Calculated properties

According to PBEsol, sanguite (KCuCl₃) (remark: not the ground state) has a volume of the unit cell (Z = 4) of 472.9 Å³. At the r2SCAN level, Ba3BeN2O (P4/mmm) shows a volume of the unit cell (Z = 1) of 144.8 Å³.